DFT results

ordered Mg0.5Zn0.5Co2 in #216
functional: DFT-r2SCAN
density ρ: 7.10 g/cc
E_hull (compound itself excluded from the hull): 112 meV atom⁻¹
cohesive energy per atom: 3.61 eV atom⁻¹
density of states at the Fermi energy: 0.70 per eV per atom

RbCuTe in #187
functional: r2SCAN+rVV10
ΔEf: -0.68 eV atom⁻¹

Cu7Al in #225, neutral Cu_Al defect, 32-atom supercell, Cu-rich conditions
functional: PET-OMat-S (machine-learned potential)
formation energy: 0.00 eV

BaMgHg2Al2 in #164
functional: DFT-r2SCAN
density ρ: 6.838 g/cc
mean distance to the closest neighbouring atom: 2.902 angstrom
length of lattice vector a: 4.625 angstrom
cell length c: 8.084 angstrom
mean distance between the mercury site and the 7 closest atoms: 2.913 angstrom